Ag3 Pt6 Rh1 (P3m1, no. 156) / HSE12 (remark: another spin order may be lower) / net magnetic moment per formula unit 3.39 μB
Pt2PdFe3 (P3m1) / rMS-RPBEl (remark: another spin order may be lower) / net magnetic moment per formula unit 9.92 μB
Cu1 In1 S1 Se1 (I212121, no. 24) / r2SCANh / net magnetic moment per formula unit 0.00 μB
Ag1 P2 S6 Y1 (Cc, no. 9) / r2SCAN+U+rVV10 / net magnetic moment per formula unit 0.00 μB
Li1 Lu1 Rh1 (Pnma, no. 62) / DFT (PBE) / net magnetic moment per formula unit 0.00 μB
Co1 Mn1 Na1 Rb1 Se3 (Cm, no. 8) / r2SCAN meta-GGA (remark: the magnetic order is undecided) / net magnetic moment per formula unit 2.00 μB
Cl6 Cs1 Ru1 (R-3, no. 148) / r2SCAN+rVV10 / net magnetic moment per formula unit 0.00 μB
Al2 Au2 Eu1 (I4/mmm, no. 139) / r2SCAN meta-GGA / net magnetic moment per formula unit 0.00 μB
Ag2 Gd1 (I4/mmm, no. 139) / vdW-DF-cx (remark: in its own antiferromagnetic order) / net magnetic moment per formula unit 0.00 μB
inverse spinel copper ferrite (Imma, no. 74) / BLYP / net magnetic moment per formula unit 0.93 μB
Cr1 S4 U1 (P2/m, no. 10) / r2SCAN+rVV10 / net magnetic moment per formula unit 4.00 μB
L12 MnNi3 (Pm-3m) / r2SCAN meta-GGA / net magnetic moment per formula unit 5.55 μB
Fe5 Rh1 (C2/m, no. 12) / r2SCAN+rVV10 / net magnetic moment per formula unit 14.79 μB
Pd4 Rh1 Zn5 (P4/mmm, no. 123) / r2SCAN meta-GGA / net magnetic moment per formula unit 0.00 μB
BaPt2 (Fd-3m) / r2SCAN meta-GGA / net magnetic moment per formula unit 0.00 μB
Cu2 In1 Li2 (P41212, no. 92) / r2SCAN meta-GGA / net magnetic moment per formula unit 0.00 μB